formula; symmetry; case; theory; result
Ag₃IF₃; No. 12; -; DFT (r2SCAN); "N_4d(EF) of Ag in states/(eV·Ag atom) 0.84; N_5p(EF) of I in states/(eV·I atom) 1.13; N_2p(EF) of F in states/(eV·F atom) 0.38"
MgCoCr4O8; F-43m; -; r2SCAN+U and HSE06; "effective e33 along the optimum direction 0.15 C/m²; maximum d33 over all directions 0.8 pC/N; largest shear piezoelectric modulus d 1.4 pC/N; abs(dh) 0.0 pC/N; maximum longitudinal piezoelectric voltage coefficient 9.9 mV m/N; max. thickness-mode k² 0.1 %"
NiRuS₄; No. 14; -; DFT (r2SCAN); formation energy -0.55 eV atom⁻¹
CaCu₃O₄; No. 65; -; r2SCAN and HSE06; highest infrared-active longitudinal optical mode frequency 702 1/cm
Nb₃WIr₄; No. 47; neutral iridium monovacancy (V_Ir), Wyck. 1f, frac. coords [0.5, 0.5, 0], Ir-rich regime; DFT (r2SCAN); E_f 3.16 eV
CuTa2O6; P-1; at 600 K; DFT (r2SCAN); "median group velocity vg of the heat carriers in the direction of maximum thermal conductivity 2.1 km s⁻¹; median relaxation time of heat-carrying phonons along the highest-κ direction 5.8 ps"
beta-LiRhO₂; -; -; DFT (r2SCAN); "electron DOS mass mde 3.6 m₀; conduction band effective density of states Nc at room temperature 1.7e+20 cm^-3; energy separation to the next conduction band 0.00 eV; mh 7.6 m₀; hole DOS effective mass 17 m₀; valence-band effective DOS at room temperature 1.8e+21 cm^-3"
La₆Bi₂As₃Te; No. 12; -; r2SCAN+rVV10; "mean Bader basin volume V_Bader of La 24.0 Å3; mean Bader basin volume V_Bader of Bi 44.9 Å3; mean Bader basin volume V_Bader of As 36.9 Å3; mean Bader basin volume V_Bader of Te 42.8 Å3"
YRhSi; P21/c; -; DFT (r2SCAN); "interband contribution to ε2 at 3 eV 12; interband contribution to ε2 at 5 eV 7.8"
CsAu₃Se₂; No. 164; -; r2SCAN and r2SCAN+rVV10; "high-frequency relative permittivity 6.09; ionic permittivity 2.03; refr. index 2.47; optical birefringence 0.318; normal-incidence reflectance below the band gap 0.179; αe 26.4 Å³ per formula unit"
BaY2Zn6; P6/mmm; -; DFT (r2SCAN); "L* value 77; CIE 1976 a* coordinate 6; CIELAB b* 10; chroma C* 11"
La₆Sb₅Te; No. 12; -; r2SCAN+rVV10; V/N 34.6 Å3/atom
Re₂PCl₁₃; No. 11; -; r2SCAN+rVV10; net magnetization 0.00 μB/atom
AgZrO(AsO₄); No. 15; -; r2SCAN shifted to the HSE06 gap; "photon energy hν at the 1 per micron onset of direct absorption 4.52 eV; calculated absorption onset relative to the band gap 0.67 eV; photon energy hν at the 10 per micron onset of direct absorption 5.32 eV; α_dir(589 nm) 0.00 per μm; limiting efficiency of a 0.5-micrometre-thick solar cell based on the direct absorption spectrum 0.0 %"
Zn2Al2S5; P21; electrons; r2SCAN+SOC; maximum S²σ/τ at room temperature for abs(S) ≥ 100 μV/K 2.2 ×10¹⁰ W/(m K² s)
Na₂PtO₂; No. 71; -; DFT (r2SCAN); "size of the O NMR quadrupolar coupling CQ 6.44 MHz; highest zero-field quadrupole resonance frequency of the O nuclei 1.82 MHz"